Simulation summary

Compound & Space group & Case & Functional & Remark & Result \\
\hline
TlAg$_{2}$AuBr$_{8}$ & P-1 & - & r²SCAN+rVV10 & - & avg. Bader vol. (Tl) 20.4 Å^3; avg. Bader vol. (Ag) 22.7 Å^3; avg. Bader vol. (Au) 20.6 Å^3; avg. Bader vol. (Br) 33.4 Å^3 \\
Ta$_{2}$NbRh & P4/mmm & - & r2SCAN meta-GGA & - & ε$_{1}$ at 633 nm -8.8; imaginary part of the dielectric function at 633 nm 27 \\
α-Ta (110)/cubic CsBr (110) interface & - & - & r²SCAN+rVV10 with HSE06 band edges & this method failed a lab check: a barrier's change between two metals on one substrate & barrier height Φ$_{Bn}$ 1.81 eV; barrier height Φ$_{Bp}$ 3.75 eV \\
amorphous Si52B24P17Zn7 oxide & - & - & r²SCAN with HSE06's shift & a learned potential made the glass & calculated band gap energy by the Tauc method 6.810 eV; RI at 633 nm 1.485 \\
SrYAgS$_{3}$ & Pnma & - & r²SCAN shifted to the HSE06 gap & - & calculated absorption threshold measured from the band-gap energy 0.36 eV; photon energy at which the direct absorption coefficient reaches 10 μm⁻¹ 3.93 eV; direct absorption coefficient at 589 nm 0.00 per μm; η$_{max}$ of an ideal 0.5 μm thick solar cell (direct transitions only) 3.9 % \\
LaHg$_{3}$Al & I4mm & +1% biaxial strain in the (001) plane & r2SCAN meta-GGA & - & volume 24.4 A^3/atom \\
TlPbCuAs2S5 & P-1 & - & HSE06 hybrid DFT & - & formation energy per atom -0.33 eV per atom \\
CuO & R3m & +2.4% biaxial strain in the (0001) plane, other dimensions held & WC & - & D(E) averaged from about 0.2 eV below to about 0.2 eV above E$_{F}$ 1.261 states/eV per atom \\
Y2Ga2Sn & P4/mbm & - & r2SCAN meta-GGA & - & principal EFG component V$_{zz}$ at the Sn site -12.6 ×10²¹ V/m²; η$_{Q}$(Sn) 0.00 \\
LaAu$_{4}$Cd$_{2}$ & I4/mmm & - & r2SCAN meta-GGA & - & width of the energy range where the principal components of Re ε differ in sign 0.00 eV; mean imaginary part of the interband dielectric function from 800 to 2500 nm 32 \\
Nb3CSb & Cmcm & - & r2SCAN meta-GGA & - & reflectivity (450 nm) 51 %; reflectivity (550 nm) 52 %; reflectivity (633 nm) 51 %; reflectivity (650 nm) 52 % \\
Zr$_{4}$Bi$_{2}$AsP & P-3m1 & - & r2SCAN meta-GGA & - & compression modulus 110 GPa \\